Simulation summary

Q: What does MS-PBEl give for BaAuSb (I4_1md, tetragonal)?
A: The density of states within about 0.4 eV of the Fermi level is 0.249 states/eV per atom.

Q: What does AM05 give for Cd substituting for Ga in Ir2ZnGa (Fm-3m, cubic) (1 in every 8 substituted)?
A: The density of states within about 0.4 eV of the Fermi level is 0.374 states/eV per atom.

Q: What does r2SCAN meta-GGA give for Pd6AgAu5 (Cmmm, orthorhombic)?
A: The absorption of a small sphere in water (400 to 700 nm) is 22 μm²/μm³ and the absorption of a small sphere in water (700 to 1350 nm) is 5.0 μm²/μm³.

Q: What does r2SCAN meta-GGA give for IrCuSi2 (Pmc21)?
A: The density is 9.38 g/cm³, the cohesive energy is 5.41 eV/atom and the states at Fermi level is 0.227 per eV per atom.

Task: estimate the r2SCAN meta-GGA result for CuRh2Se4 (C2/m, monoclinic).
Answer: volume 18.7 Å³/atom

Q: What does r2SCAN + spin-orbit coupling give for holes in SnGeSi2 (I-42d) (remark: The undoped crystal's own electrons and holes change the coefficient by 10 μV/K or more up to 10¹⁹ per cm³ at 900 K, and the second set's often at heavier doping and lower temperature too. Those values hang on the gap, and on giving electrons and holes the same relaxation time. r2SCAN usually makes a gap too narrow. HSE06 gives these bands a gap of 0.97 eV)?
A: The Seebeck coefficient at 300 K (doping 1e+18 per cm³) is 409 μV/K, the Seebeck coefficient at 300 K (doping 1e+19 per cm³) is 223 μV/K, the Seebeck coefficient at 300 K (doping 1e+20 per cm³) is 92 μV/K and the Seebeck coefficient at 300 K (doping 1e+21 per cm³) is 31 μV/K.

Task: estimate the r2SCAN meta-GGA result for Re3Os on amorphous ZrO2 (remark: a learned potential made the glass).
Answer: work function of the parted electrode 4.694 eV and unrelaxed work of separation 2.661 J/m²

Q: What does r2SCAN meta-GGA give for Hf2AlN MAX phase (P63/mmc)?
A: The bulk modulus is 166 GPa.

Q: What does HSE06 hybrid DFT give for the C interstitial in melt-quenched amorphous La20Al20O60 (remark: this method missed its lab check; a learned potential made the glass)?
A: The standard deviation over sites of the vertical level above valence band (charge +3 to +4) is 0.41 eV, the standard deviation over sites of the vertical level above valence band (charge +3 to +2) is 0.22 eV, the standard deviation over sites of the vertical level above valence band (charge +2 to +1) is 0.21 eV, the standard deviation over sites of the vertical level above valence band (charge +1 to +2) is 0.44 eV, the standard deviation over sites of the vertical level above valence band (charge 0 to +1) is 0.70 eV and the standard deviation over sites of the vertical level above valence band (charge 0 to -1) is 0.23 eV.

Q: What does HSE06 hybrid DFT give for O substituting for Se in Hg2P2Se6 (C2/c, monoclinic) (Wyckoff position 8f (0.21, 0.11, 0.16)) (remark: further charges may be stable)?
A: The transition level above valence band (+2/0) is 0.05 eV and the transition level below conduction band (+2/0) is 1.84 eV.

Q: What does r2SCAN+rVV10 give for Zn2P2S6 (P-1)?
A: The elastic constant (C11) is 110 GPa, the elastic constant (C12) is 25.1 GPa, the elastic constant (C13) is 6.1 GPa, the elastic constant (C22) is 78.2 GPa, the elastic constant (C23) is 2.9 GPa and the elastic constant (C33) is 32.1 GPa.

Task: estimate the DFT (PBEsol) result for a neutral Al-on-Ni antisite in Zr2NiAu3Al2 (P3m1) (32-atom cell, from the pure elements).
Answer: formation energy 0.88 eV

Q: What does HSE06 hybrid DFT give for p-type transport in fergusonite SmNbO4?
A: The Seebeck coefficient at 300 K (doping 1e+18 per cm³) is 618 μV/K, the Seebeck coefficient at 300 K (doping 1e+19 per cm³) is 421 μV/K, the Seebeck coefficient at 300 K (doping 1e+20 per cm³) is 235 μV/K and the Seebeck coefficient at 300 K (doping 1e+21 per cm³) is 104 μV/K.

Task: estimate the vdW-DF-cx result for Cu substituting for Zn (6-fold site) in Ca3PtZn8 (R-3m) (1 in 32) (remark: doubtful: it includes the strain energy of another functional's geometry).
Answer: substitution energy -0.03 eV

Task: estimate the r2SCAN meta-GGA result for the (10-10) Mn3Sn surface (P6_3/mmc, hexagonal) (4.6 Å thin film) (remark: doubtful).
Answer: work function 4.20 eV

Task: estimate the r2SCAN meta-GGA result for La2AgIrO6 (R-3, rhombohedral).
Answer: Neel temperature 16 K, mean field temperature 27 K, Curie Weiss temperature -37 K, magnon bandwidth 11 meV, fastest magnon speed 6.7 km/s and slowest magnon speed 2.6 km/s

Task: estimate the DFT (PBEsol) result for the (10-10) MgYSc2Zn4 surface (R-3m, rhombohedral) (4.1 Å thin film).
Answer: work function 3.44 eV

Task: estimate the HSE06 + spin-orbit coupling result for Ga4As3N (P-43m, cubic).
Answer: undoped Seebeck coefficient with scattering by density of states (300 K) -91 μV/K, undoped Seebeck coefficient with scattering by density of states (600 K) -90 μV/K and undoped Seebeck coefficient with scattering by density of states (900 K) -89 μV/K

Task: estimate the r2SCAN meta-GGA result for SrPt2Ga2 (P4/nmm).
Answer: volume 19.8 Å³/atom

Task: estimate the r2SCAN meta-GGA result for SrIn2NpF8 (Pmmm, orthorhombic).
Answer: formation energy -3.29 eV/atom

Q: What does r2SCAN+rVV10 give for C7H15NO3 (P21)?
A: The shear modulus is 6.1 GPa, the Young's modulus is 16.2 GPa, the Poisson ratio is 0.33, the density is 1.37 g/cm³, the hydrostatic bulk modulus is 15.0 GPa and the universal anisotropy index is 3.2.

Q: What does r2SCAN meta-GGA give for HfZr3Si2 (Fmm2, orthorhombic)?
A: The mean Bader charge (Hf) is 0.59 e, the mean Bader charge (Zr) is 0.91 e and the mean Bader charge (Si) is -1.66 e.

Task: estimate the DFT (PBEsol) result for MgCd5La8Ge2 (I4/mmm, tetragonal).
Answer: density of states within about 0.4 eV of the Fermi level 0.970 states/eV per atom and energy of mixing from Mg3La4Ge and Cd3La4Ge in the P4/mmm structure 1.773 meV/atom

Q: What does r2SCAN meta-GGA give for the (100) Ba2Si surface (Pnma, orthorhombic) (Ba termination above Ba and 2 Si) (remark: The ionisation energy lies outside the usual range, so it may be wrong)?
A: The surface energy is 0.52 J/m2.

Q: What does DFT (PBEsol) give for CaZnPH (R-3m, rhombohedral)?
A: The elastic constant C13 is 29.41 GPa, the elastic constant C33 is 112.4 GPa, the elastic constant C44 is 48.44 GPa, the Poisson's ratio (Hill average) is 0.197, the longitudinal speed of sound in a polycrystal is 6.148 km/s and the transverse speed of sound in a polycrystal is 3.776 km/s.

Q: What does r2SCAN meta-GGA give for Pb3Ru2O8 (C2, monoclinic)?
A: The computed band gap is 0.08 eV.

Task: estimate the r2SCAN meta-GGA result for Zn2MoO4(TeO3) (P21).
Answer: energy above hull 0.0 meV/atom, cohesive energy 4.49 eV/atom, density 4.96 g/cm³ and formation energy with spin-orbit coupling -1.689 eV/atom
In experiments on Zn2MoO4(TeO3) (P21), the density is 4.978 g/cm³ (monoclinic, from X-ray cell).

Q: What does r2SCAN with hybrid band edges give for amorphous Al2Sn2O7 on monolayer WSe2 (remark: a learned potential made the glass; this method failed its lab check)?
A: The electron barrier is -1.092 eV and the hole barrier is 3.667 eV.

Task: estimate the HSE06 hybrid DFT result for K3AtBr2 (P-3m1, trigonal).
Answer: computed band gap 4.05 eV

Task: estimate the PET-OMat-S (machine-learned potential) result for GaAlPSb (Pmc2_1, orthorhombic) (remark: without LO-TO splitting).
Answer: highest zone-center phonon frequency 413 cm-1

Q: What does OFR2 give for ZnNbF6 (P312, trigonal) ((0001) biaxial strain, ε = +2.4%)?
A: The density of states within about 0.2 eV of the Fermi level is 1.604 states/eV per atom, the energy relative to the unstrained cell is 2.830 meV/atom and the mean in-plane stress, positive in tension is 1.437 GPa.

Q: What does MACE-MPA-0 (machine-learned potential) give for CaZnSbH (R3m, rhombohedral)?
A: The formation energy is -0.53 eV/atom.